DFT results

When In2ZnBa2 (space group C2/m, no. 12) is calculated with r²SCAN, the formation enthalpy is -0.46 eV/atom.
We ran r²SCAN on Zn2Ni4HfGe (space group P4/mmm, no. 123) and found that its bulk modulus K is 169 GPa.
When PdAgNa2F6 (space group P1, no. 1) is calculated with r²SCAN, the avg. spin mag. moment per Pd (own + induced) is 1 μ_B.
We ran r²SCAN on neutral antisite platinum on the silver sublattice (site 3 of 7) in Ag7Pt5 (space group Pm, no. 6) (36-atom cell) and found that its mean outward displacement of first-shell atoms from the defect site is -0.012 Å and its maximum host-atom displacement is 0.036 Å.
We ran r²SCAN on BaNi2Rh (space group Pmmn) and found that its DOS at E_F is 0.65 per eV per atom.
We ran r²SCAN+rVV10 on Sr5P8 (space group C2/m, no. 12) (at 300 K) and found that its third-order anharmonic force in classically sampled thermal configurations as a percent of the harmonic force is 18, its % of heat-carrying phonon scattering from 4ph processes is 13 and its Wigner coherence term as a percentage of total κ_L is 5.
We ran r²SCAN+rVV10 on PbCu2(AsO4)(OH)3·2H2O (space group P21/c) and found that its magnitude of the spin contribution to the copper magnetic moment in the presence of SOC is 0.69 μ_B.
When B19 IrW is calculated with r²SCAN, the formation enthalpy is -0.30 eV/atom.
We ran r²SCAN on CoY3Ge7 (space group Amm2, no. 38) and found that its plasma energy is 3.71 eV, its square root of the mean-square Fermi velocity is 5.50 ×10⁵ m/s, its resistivity–mean free path product (ρλ) is 21.3 ×10⁻¹⁶ Ω m², its min. plasma freq. is 2.02 eV, its max. plasma freq. is 4.48 eV and its ρ × λ (best axis) is 15.1 ×10⁻¹⁶ Ω m².
When spinel Cr2ZnSe4 (at 600 K) is calculated with r²SCAN, the ω at 50% κ_ph accumulation is 48 cm⁻¹ and the ω at 90% κ_ph accumulation is 115 cm⁻¹.
We ran HSE on bismuth at the titanium position in Ta2TiMgO8 (space group C2, no. 5) (1 in 4) and found that its computed widest gap in the density of states around E_F is 2.046 eV, its computed energy gap between occupied and unoccupied states is 0.985 eV, its total magnetic moment per cell is 1 μ_B and its largest atomic spin magnetic moment is 0.198 μ_B.
When Pd4MgSc3 (space group I4/mmm, no. 139) is calculated with r²SCAN, the avg. Bader vol. (Sc) is 10.7 Å³, the avg. Bader vol. (Mg) is 5.9 Å³ and the avg. Bader vol. (Pd) is 25.3 Å³.